First-principles data

the (010) monoclinic Cd2Ba2Sb3 surface (space group C2/m, No. 12) (top layer Cd2Ba2Sb3, then Cd2Ba2Sb3, from the bulk band edges) was studied in HSE06, where its VBM depth below vacuum equals 3.60 eV.
Within r2SCAN, the (010) surface of Na2AgCl3 (space group Immm) (11.1 Å film) is found to have a VBM depth below vacuum of 5.83 eV.
The (010) surface of B3AsP2 (space group Cc) was studied in r2SCAN, where its VBM depth below vacuum equals 5.57 eV.
the (11-1) monoclinic TaLaBa2O6 surface (space group C2/m, No. 12) (top layer O, then 2 Ba, from the bulk band edges) was studied in HSE06, where its VBM depth below vacuum equals 4.72 eV.
the (100) cubic Ti3Zn2O8 surface (space group P4332, No. 212) (top layer Zn, then TiO4, from the bulk band edges) was studied in r2SCAN, where its VBM depth below vacuum equals 7.24 eV.
Within r2SCAN+U, the (01-12) rhombohedral BaNi2As2O8 surface (space group R-3, No. 148) (top layer O, then Ni, from the bulk band edges) is found to have a VBM depth below vacuum of 6.96 eV.
the (0001) h-BN surface was studied in r2SCAN+rVV10, where its VBM depth below vacuum equals 6.09 eV.
the (001) tetragonal Pa3CsO2N4 surface (space group P4/mmm, No. 123) was studied in r2SCAN+rVV10, where its VBM depth below vacuum equals 2.75 eV.
Within r2SCAN, an atomically thin sheet of MoWS3Te (biaxial strain ε_∥ = +1.6%) (remark: doubtful) is found to have a VBM depth below vacuum of 5.93 eV.
Within r2SCAN, the (10-1) surface of NaTaO2 (space group P21/m) is found to have a VBM depth below vacuum of 2.14 eV.
Within r2SCAN, the (101) tetragonal PdDy2BaO5 surface (space group P4/mbm, No. 127) (top layer Dy, then 2 O, from the bulk band edges) (remark: 4f levels left out) is found to have a VBM depth below vacuum of 4.23 eV.
the (11-1) monoclinic Cd2Si2AsP3 surface (space group C2, No. 5) (top layer As, then CdSi, from the bulk band edges) was studied in HSE06, where its VBM depth below vacuum equals 5.67 eV.
Within LDA, an atomically thin sheet of monoclinic HgCa2Br6 (space group C2/m, No. 12) (4L) is found to have a VBM depth below vacuum of 7.28 eV.
Within HSE06, the (010) surface of BaIn2Te2S2 (space group Cccm) (ending in half a plane of Ba over S, from the bulk band edges) is found to have a VBM depth below vacuum of 4.37 eV.
The (100) surface of RbTl2BiSe3 (space group P213) was studied in r2SCAN+rVV10, where its VBM depth below vacuum equals 4.59 eV.
the (110) cubic Pd3Th3Sb4 surface (space group I-43d, No. 220) was studied in r2SCAN, where its VBM depth below vacuum equals 4.43 eV.